Calculated properties

| Crystal | Space group | System | Method | Remark | Result |
|---|---|---|---|---|---|
| MgBeS₂(101) surface | I4̄2d | top layer half a layer of S, then Mg, from the bulk band edges | HSE | - | surface electron affinity 2.79 eV |
| Sr2PdAuN | P4/mmm | - | r²SCAN | - | mean Bader basin volume (Sr) 18.5 Å³; mean Bader basin volume (Pd) 24.3 Å³; mean Bader basin volume (Au) 35.7 Å³; mean Bader basin volume (N) 13.8 Å³ |
| CoZr₆N₄ | Cmcm | - | r²SCAN | - | states at the Fermi level per eV per atom of its element (Co 3d) 0.68; states at the Fermi level per eV per atom of its element (Zr 4d) 0.49; states at the Fermi level per eV per atom of its element (N 2p) 0.093 |
| fluorite-type SrCl2 | Fm-3m | - | r2SCAN+rVV10 shifted to the HSE06 gap | - | onset of direct absorption at 10 per μm 7.62 eV; direct absorption at 589 nm 0.00 per μm; efficiency of an ideal solar cell 0.5 μm thick by direct absorption 0.0 % |
| a-HfO₂-SiO₂-MgO (molar ratio 57:35:8) | - | - | r2SCAN+rVV10 | a learned potential made the glass | density 6.38 g/cm³ |
| MgCdHg₂S₄ | I4̄2m | - | GGA-PBEsol | - | hole mass (harmonic mean over directions) 0.245 m_e; shear modulus (Hill average) 16.52 GPa; Young's modulus (Hill average) 45.38 GPa; elastic constant C11 72.64 GPa; elastic constant C12 54.44 GPa |
| BaGa2O4 | P63 | - | r²SCAN | - | elastic constant (C11) 136 GPa; elastic constant (C12) 71.0 GPa; elastic constant (C13) 48.8 GPa; elastic constant (C33) 119 GPa; elastic constant (C44) 37.8 GPa |
| BaSn | Cmcm | - | r²SCAN | - | resistivity at 300 K (a) 65 μΩ cm; resistivity at 300 K (b) 300 μΩ cm; resistivity at 300 K (c) 39 μΩ cm |